Calculated properties

Crystal  Functional  Result
Fm-3m Ni(100) on P2/c InNbO4(11-1)  r2SCAN+rVV10  shortest interatomic distance across the interface 1.90 Å; interface dipole 0.177 eV
Fd-3m ZrMo2(110) on P42/mnm TiO2(100)  r2SCAN+rVV10  shortest interatomic distance across the interface 1.99 Å; interface dipole -1.54 eV
tetragonal CdZnTe₂(001) [zincblende (100)]/cubic indium arsenide (100) interface, fit 3  r2SCAN+rVV10  shortest interatomic distance across the interface 2.42 Å
Pnma Ru2Si(010) on Fd-3m MgSc2S4(110)  r2SCAN+rVV10  shortest interatomic distance across the interface 2.29 Å; interface dipole 0.44 eV
cubic tantalum(111)/tetragonal barium molybdate (001) interface  r2SCAN+rVV10  shortest interatomic distance across the interface 1.91 Å; interface dipole 0.750 eV
Fm-3m Pd(100) on Cmcm CsCuO(110)  r2SCAN+rVV10  shortest interatomic distance across the interface 3.10 Å; interface dipole 3.34 eV
cubic zirconium carbide (100)/cubic cesium zirconium chloride (100) interface  r2SCAN+rVV10  shortest interatomic distance across the interface 2.91 Å; interface dipole 1.01 eV
hexagonal SrAs(101̄0)/cubic cuprous oxide (110) interface  r2SCAN+rVV10  shortest interatomic distance across the interface 2.42 Å
P63/mmc AgCoO2(0001) on R-3c InF3(01-12)  r2SCAN+rVV10  shortest interatomic distance across the interface 2.29 Å
orthorhombic dicobalt silicide (001)/orthorhombic rhodium(III) sulfide (010) interface  r2SCAN+rVV10  shortest interatomic distance across the interface 2.03 Å; interface dipole -1.02 eV
cubic yttrium dodecaboride (111)/hexagonal vanadium aluminum carbide (0001) interface  r2SCAN+rVV10  shortest interatomic distance across the interface 2.06 Å
cubic palladium(111)/cubic beryllium selenide (111)A interface  r2SCAN+rVV10  shortest interatomic distance across the interface 2.29 Å; interface dipole 1.03 eV
P6/mmm YSi2(10-10) on P21/c ZrO2(111)  r2SCAN+rVV10  shortest interatomic distance across the interface 1.71 Å; interface dipole 0.774 eV
orthorhombic Nb₅B₆(010)/rhombohedral bismuth telluride (0001) interface  r2SCAN+rVV10  shortest interatomic distance across the interface 2.76 Å
hexagonal beryllium oxide (0001)A/hexagonal molybdenum disulfide (0001) interface  r2SCAN+rVV10  shortest interatomic distance across the interface 2.97 Å; interface dipole 0.0731 eV
orthorhombic copper germanium telluride (121)/tetragonal tin dioxide (101) interface  r2SCAN+rVV10  shortest interatomic distance across the interface 1.83 Å; interface dipole -1.30 eV
tetragonal yttrium disilicide (101)/rhombohedral bismuth telluride (0001) interface  r2SCAN+rVV10  shortest interatomic distance across the interface 2.95 Å
orthorhombic tin tungstate (010)/trigonal silica(101̄0) interface  r2SCAN+rVV10  shortest interatomic distance across the interface 1.65 Å
Cmcm Ta3N5(110) on P-6c2 BaTiSi3O9(11-20)  r2SCAN+rVV10  shortest interatomic distance across the interface 1.71 Å
Fm-3m TiC(100) on R-3m KYS2(10-11)  r2SCAN+rVV10  shortest interatomic distance across the interface 2.80 Å; interface dipole 1.41 eV
tetragonal TaNi₂(110)/orthorhombic HfGeTe₄(010) interface  r2SCAN+rVV10  shortest interatomic distance across the interface 2.48 Å; interface dipole 0.53 eV
tantalum nitride (112̄0) (P6̄2m)/tetragonal tin(101) interface  r2SCAN+rVV10  shortest interatomic distance across the interface 2.20 Å
hexagonal hafnium(0001)/trigonal barium magnesium niobate (0001) interface  r2SCAN+rVV10  shortest interatomic distance across the interface 2.08 Å; interface dipole 3.58 eV
orthorhombic nickel germanide (101)/titanium dioxide (110) (P4₂/mnm) interface  r2SCAN+rVV10  shortest interatomic distance across the interface 1.87 Å; interface dipole -0.478 eV
tungsten(110) (Im3̄m)/cubic indium phosphide (110) interface  r2SCAN+rVV10  shortest interatomic distance across the interface 2.39 Å; interface dipole 0.51 eV
orthorhombic titanium monosilicide (001)/orthorhombic BaAu₂P₄(001) interface  r2SCAN+rVV10  shortest interatomic distance across the interface 2.24 Å
Pm-3m HoMg(100) on Pnna GeAsSe(001)  r2SCAN+rVV10  shortest interatomic distance across the interface 2.64 Å; interface dipole -2.24 eV
hexagonal dysprosium(101̄1)/cubic boron nitride (110) interface  r2SCAN+rVV10  shortest interatomic distance across the interface 2.31 Å; interface dipole -1.51 eV
tetragonal Si₃Ge(110) [diamond structure (100)]/hexagonal magnesium telluride (112̄0) interface  r2SCAN+rVV10  shortest interatomic distance across the interface 2.57 Å; interface dipole -0.541 eV
I4/m Ti5Te4(110) on I4/mmm CaO2(001)  r2SCAN+rVV10  shortest interatomic distance across the interface 1.64 Å; interface dipole -1.86 eV
cubic PrMg₂(100)/monoclinic aluminum niobate (001) interface  r2SCAN+rVV10  shortest interatomic distance across the interface 2.04 Å; interface dipole -0.283 eV
hexagonal LiPd(101̄0)/cubic lanthanum aluminate (110) interface, fit 2  r2SCAN+rVV10  shortest interatomic distance across the interface 1.87 Å